With r²SCAN+rVV10, we obtain for trigonal Rb3CuAu2Cl9 [P-3m1] an E_above_hull of 27 meV/atom, a cohesive energy (E_coh) of 3.03 eV per atom, a density of states at the Fermi level of 0.18 per eV per atom, a bare Sommerfeld coefficient of 6.3 mJ/(mol K²), a ρ_calc of 4.65 g/cc and a formation enthalpy with spin-orbit coupling of -1.297 eV per atom. With r²SCAN+rVV10, we obtain for trigonal CuSnSb [P3m1] an E_above_hull of 115 meV/atom, a cohesive energy (E_coh) of 3.36 eV per atom, a density of states at the Fermi level of 0.39 per eV per atom, a bare Sommerfeld coefficient of 2.76 mJ/(mol K²), a ρ_calc of 7.44 g/cc and a formation enthalpy with spin-orbit coupling of 0.107 eV per atom. Calculations on orthorhombic Ce3PdPt2InSn2 [Amm2] with r2SCAN yield an E_above_hull of 0.0 meV/atom, a cohesive energy (E_coh) of 5.09 eV per atom, a density of states at the Fermi level of 0.71 per eV per atom, a bare Sommerfeld coefficient of 15.12 mJ/(mol K²), a ρ_calc of 10.11 g/cc and a formation enthalpy with spin-orbit coupling of -1.035 eV per atom. With r2SCAN, we obtain for tetragonal YAuIn5 [P4/mmm] an E_above_hull of 67 meV/atom, a cohesive energy (E_coh) of 3.16 eV per atom, a density of states at the Fermi level of 0.36 per eV per atom, a bare Sommerfeld coefficient of 6.02 mJ/(mol K²), a ρ_calc of 8.36 g/cc and a formation enthalpy with spin-orbit coupling of -0.377 eV per atom. With r2SCAN, we obtain for UAuGe [P63/mmc] an E_above_hull of 0.0 meV/atom, a cohesive energy (E_coh) of 4.74 eV per atom, a density of states at the Fermi level of 0.88 per eV per atom, a bare Sommerfeld coefficient of 6.24 mJ/(mol K²), a ρ_calc of 12.68 g/cc and a formation enthalpy with spin-orbit coupling of -0.501 eV per atom. With r2SCAN, we obtain for monoclinic Pt2RhSi [C2/m] an E_above_hull of 93 meV/atom, a cohesive energy (E_coh) of 5.92 eV per atom, a density of states at the Fermi level of 0.74 per eV per atom, a bare Sommerfeld coefficient of 6.96 mJ/(mol K²), a ρ_calc of 15.13 g/cc and a formation enthalpy with spin-orbit coupling of -0.536 eV per atom. Calculations on AgInSn [Ima2] with r2SCAN yield an E_above_hull of 89 meV/atom, a cohesive energy (E_coh) of 2.79 eV per atom, a density of states at the Fermi level of 0.40 per eV per atom, a bare Sommerfeld coefficient of 2.82 mJ/(mol K²), a ρ_calc of 8.24 g/cc and a formation enthalpy with spin-orbit coupling of 0.050 eV per atom. With r2SCAN, we obtain for Au8Zn2Sn [C2/m] an E_above_hull of 32 meV/atom, a cohesive energy (E_coh) of 3.15 eV per atom, a density of states at the Fermi level of 0.23 per eV per atom, a bare Sommerfeld coefficient of 6.1 mJ/(mol K²), a ρ_calc of 15.66 g/cc and a formation enthalpy with spin-orbit coupling of -0.099 eV per atom. Calculations on orthorhombic Ag3ZnAl4 [Immm] with r2SCAN yield an E_above_hull of 83 meV/atom, a cohesive energy (E_coh) of 3.01 eV per atom, a density of states at the Fermi level of 0.29 per eV per atom, a bare Sommerfeld coefficient of 5.36 mJ/(mol K²) and a ρ_calc of 6.01 g/cc. With r2SCAN, we obtain for tetragonal ScPd5Ga2 [I4/mmm] an E_above_hull of 0.0 meV/atom, a cohesive energy (E_coh) of 4.55 eV per atom, a density of states at the Fermi level of 0.23 per eV per atom, a bare Sommerfeld coefficient of 4.40 mJ/(mol K²) and a ρ_calc of 9.88 g/cc. Calculations on tetragonal Y2MnZnC [P4/mmm] with r2SCAN yield an E_above_hull of 0.0 meV/atom, a cohesive energy (E_coh) of 4.51 eV per atom, a density of states at the Fermi level of 0.58 per eV per atom, a bare Sommerfeld coefficient of 6.85 mJ/(mol K²) and a ρ_calc of 5.39 g/cc. With r2SCAN, we obtain for hexagonal BaZnSi [P63/mmc] an E_above_hull of 0.0 meV/atom, a cohesive energy (E_coh) of 3.19 eV per atom, a density of states at the Fermi level of 0.23 per eV per atom, a bare Sommerfeld coefficient of 1.65 mJ/(mol K²) and a ρ_calc of 4.76 g/cc. Calculations on orthorhombic TmNiGa2 [Cmcm] with r2SCAN yield an E_above_hull of 0.0 meV/atom, a density of states at the Fermi level of 0.35 per eV per atom, a bare Sommerfeld coefficient of 3.24 mJ/(mol K²) and a ρ_calc of 9.27 g/cc. Calculations on orthorhombic Nb5Rh6Cu [Immm] with r2SCAN yield an E_above_hull of 7 meV/atom, a cohesive energy (E_coh) of 6.15 eV per atom, a density of states at the Fermi level of 0.65 per eV per atom, a bare Sommerfeld coefficient of 18.5 mJ/(mol K²) and a ρ_calc of 10.46 g/cc. With r2SCAN, we obtain for VMo2Cr3 [Cmmm] an E_above_hull of 153 meV/atom, a cohesive energy (E_coh) of 4.31 eV per atom, a density of states at the Fermi level of 0.39 per eV per atom, a bare Sommerfeld coefficient of 5.52 mJ/(mol K²) and a ρ_calc of 8.26 g/cc. Calculations on cubic Ba4Se [Pm-3m] with r²SCAN+rVV10 yield an E_above_hull of 118 meV/atom, a cohesive energy (E_coh) of 3.16 eV per atom, a density of states at the Fermi level of 1.07 per eV per atom, a bare Sommerfeld coefficient of 12.60 mJ/(mol K²) and a ρ_calc of 3.77 g/cc. With r2SCAN, we obtain for orthorhombic Ru2ZnSi [Cmcm] an E_above_hull of 32 meV/atom, a cohesive energy (E_coh) of 5.06 eV per atom, a density of states at the Fermi level of 0.82 per eV per atom, a bare Sommerfeld coefficient of 7.76 mJ/(mol K²) and a ρ_calc of 9.57 g/cc. Calculations on tetragonal Co2PdPtGe2 [P4mm] with r2SCAN yield an E_above_hull of 115 meV/atom, a cohesive energy (E_coh) of 4.70 eV per atom, a density of states at the Fermi level of 0.27 per eV per atom, a bare Sommerfeld coefficient of 3.78 mJ/(mol K²), a ρ_calc of 11.39 g/cc and a formation enthalpy with spin-orbit coupling of -0.185 eV per atom. Calculations on trigonal TaNbCSe2 [P3m1] with r²SCAN+rVV10 yield an E_above_hull of 0.0 meV/atom, a cohesive energy (E_coh) of 6.57 eV per atom, a density of states at the Fermi level of 0.18 per eV per atom, a bare Sommerfeld coefficient of 2.10 mJ/(mol K²), a ρ_calc of 8.51 g/cc and a formation enthalpy with spin-orbit coupling of -0.922 eV per atom. With r2SCAN, we obtain for tetragonal BaPd2InGa [P4/nmm] an E_above_hull of 75 meV/atom, a cohesive energy (E_coh) of 3.76 eV per atom, a density of states at the Fermi level of 0.55 per eV per atom, a bare Sommerfeld coefficient of 6.45 mJ/(mol K²) and a ρ_calc of 7.68 g/cc. With r2SCAN, we obtain for rhombohedral BaMgAu2 [R-3m] an E_above_hull of 18 meV/atom, a cohesive energy (E_coh) of 3.36 eV per atom, a density of states at the Fermi level of 0.50 per eV per atom, a bare Sommerfeld coefficient of 4.68 mJ/(mol K²), a ρ_calc of 8.55 g/cc and a formation enthalpy with spin-orbit coupling of -0.713 eV per atom. Calculations on NiRhTe4 [P2/m] with r²SCAN+rVV10 yield an E_above_hull of 4 meV/atom, a cohesive energy (E_coh) of 3.82 eV per atom, a density of states at the Fermi level of 0.32 per eV per atom, a bare Sommerfeld coefficient of 4.56 mJ/(mol K²), a ρ_calc of 7.95 g/cc and a formation enthalpy with spin-orbit coupling of -0.355 eV per atom. With r2SCAN, we obtain for rhombohedral Y4RhCu2Zn [R-3m] an E_above_hull of 13 meV/atom, a cohesive energy (E_coh) of 4.33 eV per atom, a density of states at the Fermi level of 0.61 per eV per atom, a bare Sommerfeld coefficient of 11.44 mJ/(mol K²) and a ρ_calc of 6.43 g/cc. Calculations on SrRh6Sn3Sb [P-6m2] with r2SCAN yield an E_above_hull of 0.0 meV/atom, a cohesive energy (E_coh) of 4.81 eV per atom, a density of states at the Fermi level of 0.35 per eV per atom, a bare Sommerfeld coefficient of 9.2 mJ/(mol K²), a ρ_calc of 9.67 g/cc and a formation enthalpy with spin-orbit coupling of -0.551 eV per atom.